Simulation summary

formula  space group  system  functional  remark  result
GeSi7  P-43m  electrons  r²SCAN + SOC  The undoped crystal's own electrons and holes change the coefficient by 10 μV/K or more up to 10¹⁸ per cm³ at 600 K and up to 10¹⁹ at 900 K, and the second set's often at heavier doping and lower temperature too. Those values, of which some even have their sign reversed, hang on the gap, and on giving electrons and holes the same relaxation time. r2SCAN usually makes a gap too narrow. HSE06 gives these bands a gap of 0.94 eV  Seebeck coefficient S at room temperature and doping concentration 1e+18 cm⁻³ -362 μV K⁻¹; Seebeck coefficient S at room temperature and doping concentration 1e+19 cm⁻³ -186 μV K⁻¹; Seebeck coefficient S at room temperature and doping concentration 1e+20 cm⁻³ -101 μV K⁻¹; Seebeck coefficient S at room temperature and doping concentration 1e+21 cm⁻³ -44 μV K⁻¹
SrSnOTe  Pnma  free holes  r²SCAN + SOC  -  Seebeck coefficient S at room temperature and doping concentration 1e+18 cm⁻³ 473 μV K⁻¹; Seebeck coefficient S at room temperature and doping concentration 1e+19 cm⁻³ 276 μV K⁻¹; Seebeck coefficient S at room temperature and doping concentration 1e+20 cm⁻³ 103 μV K⁻¹; Seebeck coefficient S at room temperature and doping concentration 1e+21 cm⁻³ 24 μV K⁻¹
Ag2MgInF7  Imma  free holes  HSE06 + SOC  The holes are so heavy that they may hop rather than move in bands, which the calculation assumes  Seebeck coefficient S at room temperature and doping concentration 1e+18 cm⁻³ 838 μV K⁻¹; Seebeck coefficient S at room temperature and doping concentration 1e+19 cm⁻³ 640 μV K⁻¹; Seebeck coefficient S at room temperature and doping concentration 1e+20 cm⁻³ 441 μV K⁻¹; Seebeck coefficient S at room temperature and doping concentration 1e+21 cm⁻³ 242 μV K⁻¹
β-PbO2  -  conduction-band electrons  r²SCAN + SOC  The undoped crystal's own electrons and holes change the coefficient by 10 μV/K or more up to 10²⁰ per cm³ at 300 K, up to 10²⁰ at 600 K and up to 10²⁰ at 900 K, and the second set's often at heavier doping and lower temperature too. Those values hang on the overlap, and on giving electrons and holes the same relaxation time. r2SCAN can close a real gap  Seebeck coefficient S at room temperature and doping concentration 1e+18 cm⁻³ -25 μV K⁻¹; Seebeck coefficient S at room temperature and doping concentration 1e+19 cm⁻³ -29 μV K⁻¹; Seebeck coefficient S at room temperature and doping concentration 1e+20 cm⁻³ -49 μV K⁻¹